DFT results

formula  space group  method  remark  result  measured
Sn0.5Zn0.5Ox glass  -  r²SCAN+rVV10  a learned potential made the glass  mass per unit volume 6.258 g/cm3; elastic modulus 121.635 GPa; average number of nearest neighbors per cation 5.192; average bond distance 2.044 angstrom; formation energy -1.695 eV atom⁻¹  -
Ag2Ge2Sb2Se5S  Pc, no. 7  DFT (r2SCAN)  -  crystal density 5.68 g/cm3; energy relative to the most stable decomposition products 43 meV atom⁻¹; cohesion energy 3.06 eV atom⁻¹  -
zirconium vanadium silicide Zr15VSi16  Cm, no. 8  DFT-PBEsol  -  crystal density 5.69 g/cm3; energy relative to the most stable decomposition products 36 meV atom⁻¹; density of states at the Fermi level 0.29 per eV per atom  -
Li4CdN2  R-3m  DFT (r2SCAN)  -  crystal density 3.645 g/cm3; average distance from each atom to its closest neighbor 2.047 angstrom; cell length a 3.599 angstrom; c lattice constant 20.49 angstrom; avg. NN distance at the Cd site (2 neighbors) 2.069 angstrom  -
barium palladium platinum silicide Ba4PdPt3Si4  P-6m2, no. 187  DFT (r2SCAN)  -  crystal density 7.30 g/cm3; energy relative to the most stable decomposition products 185 meV atom⁻¹; cohesion energy 4.82 eV atom⁻¹; density of states at the Fermi level 0.92 per eV per atom  -
gadolinium aluminum oxide Gd3AlO  P4/mbm, no. 127  DFT (r2SCAN)  -  crystal density 7.71 g/cm3; energy relative to the most stable decomposition products 22 meV atom⁻¹; cohesion energy 5.12 eV atom⁻¹; density of states at the Fermi level 0.37 per eV per atom  -
copper hafnium tin oxide CuHfSnO5  P2_1, no. 4  r²SCAN+rVV10  -  crystal density 7.79 g/cm3  -
BaCN2  R-3m, no. 166  DFT (r2SCAN)  -  crystal density 3.603 g/cm3; average distance from each atom to its closest neighbor 1.629 angstrom; cell length a 4.299 angstrom; c lattice constant 15.32 angstrom; avg. NN distance at the Ba site (6 neighbors) 2.811 angstrom  BaCN2 (orthorhombic, Pn21a or Pnma): density = 3.11 g/cm³ (single crystal, X-ray density, X-ray diffraction)
titanium tungsten nitride TiWN3  Cmcm, no. 63  DFT (r2SCAN)  -  crystal density 8.22 g/cm3; cohesion energy 6.35 eV atom⁻¹; density of states at the Fermi level 0.13 per eV per atom  -
amorphous Sb18Te82  -  a learned potential  -  density (d) 6.057 g/cm3; number density n 28.826 atoms/nm³; mean coordination number (MCN) 3.025  -
Cr2Ru3Rh3Cd4 intermetallic  Pmmm, no. 47  DFT-PBEsol  -  crystal density 10.85 g/cm3; average distance from each atom to its closest neighbor 2.647 angstrom; cell length a 2.801 angstrom; lattice constant b 5.609 angstrom; c lattice constant 11.35 angstrom; avg. NN distance at the Cd site (14 neighbors) 2.978 angstrom  -
rubidium indium sulfide RbInS2  R-3m, no. 166  DFT-PBEsol  -  crystal density 4.425 g/cm3; average distance from each atom to its closest neighbor 2.808 angstrom; cell length a 3.906 angstrom; c lattice constant 22.53 angstrom; avg. NN distance at the In site (6 neighbors) 2.659 angstrom  -
Rh4Cu  I4/mmm  DFT (r2SCAN)  -  crystal density 11.78 g/cm3; average distance from each atom to its closest neighbor 2.638 angstrom; cell length a 2.691 angstrom; c lattice constant 18.49 angstrom; average distance d_avg from Cu to the 12 nearest atoms 2.643 angstrom  -
MgTi intermetallic  Cmme, no. 67  DFT (r2SCAN)  -  crystal density 3.08 g/cm3  -
barium indium zirconium selenide BaIn2ZrSe6  P-1, no. 2  DFT (r2SCAN)  -  crystal density 4.84 g/cm3; energy relative to the most stable decomposition products 106 meV atom⁻¹; cohesion energy 4.02 eV atom⁻¹  -
Zn0.76Mg0.24Ox glass  -  r²SCAN+rVV10  a learned potential made the glass  mass per unit volume 4.883 g/cm3; elastic modulus 92.514 GPa; average number of nearest neighbors per cation 4.107; average bond distance 1.983 angstrom; formation energy -1.825 eV atom⁻¹  -
lanthanum manganese indium selenide La2MnInSe5  Cmc2_1, no. 36  r²SCAN+rVV10  -  crystal density 6.19 g/cm3  -
lanthanum gallium nitride La2GaN3  C2/c, no. 15  DFT (r2SCAN)  -  crystal density 6.92 g/cm3; energy relative to the most stable decomposition products -26 meV atom⁻¹; cohesion energy 5.43 eV atom⁻¹  La2GaN3 (phase not stated): density = 6.97 g/cm³ (167 K, calculated from X-ray cell)
W2O5  P2/m  r²SCAN+U  -  crystal density 7.89 g/cm3; energy relative to the most stable decomposition products 46 meV atom⁻¹; density of states at the Fermi level 0.13 per eV per atom  -
yttrium rhodium gallium antimonide YRhGaSb3  P3m1, no. 156  r²SCAN+rVV10  -  crystal density 7.10 g/cm3; energy relative to the most stable decomposition products 91 meV atom⁻¹; cohesion energy 4.28 eV atom⁻¹; density of states at the Fermi level 0.21 per eV per atom  -
CsTl2OCl  P4/mbm, no. 127  DFT-PBEsol  -  crystal density 6.851 g/cm3; average distance from each atom to its closest neighbor 2.825 angstrom; cell length a 6.772 angstrom; c lattice constant 6.269 angstrom; avg. NN distance at the Tl site (2 neighbors) 2.535 angstrom  -
Y3Te2S2  C2/m  DFT-PBEsol  -  crystal density 4.855 g/cm3; average distance from each atom to its closest neighbor 2.788 angstrom; cell length a 14.72 angstrom; lattice constant b 4.133 angstrom; c lattice constant 6.988 angstrom; β (conventional cell) 109.5 degrees  -
Ba2Sb2Te5  P2_1, no. 4  DFT (r2SCAN)  -  crystal density 5.59 g/cm3; cohesion energy 3.28 eV atom⁻¹  -
CeAsO3  P2_1/c, no. 14  r²SCAN+rVV10  -  crystal density 6.19 g/cm3; energy relative to the most stable decomposition products 39 meV atom⁻¹; cohesion energy 5.85 eV atom⁻¹  -